{"compound": "Na2LiCa6N3Se3", "space_group": "C2/m", "method": "PET-OMAD-S (machine-learned potential)", "unit cell volume [Å³]": 581.1, "number of atoms in the cell": 30}